Simulation summary

trigonal MgBe2N2(0001)/cubic Ge(111), coincidence cell 2; r2SCAN+rVV10; separation work: 0.713 J m-2; closest atomic contact across the interface: 2.03 angstrom; dipole potential step across the interface: -1.17 eV
hexagonal YSi2(10-10)/tetragonal GeO2(100); r2SCAN+rVV10 (remark: this method failed a lab check: work of separation); separation work: 2.49 J m-2
body-centered cubic Na(110)/tetragonal V3B2(201); r2SCAN+rVV10; separation work: 1.49 J m-2; closest atomic contact across the interface: 2.65 angstrom; work function difference (Na minus V3B2): -1.59 eV
Fm-3m TiN(100) on I41/a HfGeO4(001); r2SCAN+rVV10 (remark: this method failed a lab check: work of separation); separation work: 1.23 J m-2
orthorhombic SiS2(010)/hexagonal WSe2(0001); r2SCAN+rVV10; separation work: 0.207 J m-2; closest atomic contact across the interface: 3.67 angstrom; dipole potential step across the interface: -0.0810 eV
Fe2P-type Pd2Si(11-21)/chalcopyrite AgGaTe2(110); r2SCAN+rVV10 (remark: this method failed a lab check: work of separation); separation work: 1.08 J m-2
orthorhombic BiTaO4(010)/rhombohedral Al4C3(0001); r2SCAN+rVV10; separation work: 0.719 J m-2; closest atomic contact across the interface: 1.89 angstrom; dipole potential step across the interface: -0.811 eV
orthorhombic Ba2ZnAs2(110)/cubic Rb2Te(110); r2SCAN+rVV10; separation work: 0.463 J m-2; closest atomic contact across the interface: 3.33 angstrom; dipole potential step across the interface: -0.253 eV
Pm-3m CuAu3(110) on Pmc21 AlInN2(100) [wurtzite (11-20)]; r2SCAN+rVV10 (remark: this method failed a lab check: work of separation); separation work: 2.18 J m-2
hexagonal CaAgP(0001)/trigonal CaZn2As2(0001), coincidence cell 2; r2SCAN+rVV10; separation work: 1.01 J m-2; closest atomic contact across the interface: 2.33 angstrom; dipole potential step across the interface: -1.71 eV
CsCl-type TbMg(110)/t-ZrO2(101), coincidence cell 3; r2SCAN+rVV10 (remark: this method failed a lab check: work of separation); separation work: 1.72 J m-2
body-centered cubic Mo(111)/rhombohedral Bi4Se3(0001); r2SCAN+rVV10; separation work: 2.10 J m-2; closest atomic contact across the interface: 2.86 angstrom; work function difference (Mo minus Bi4Se3): -0.43 eV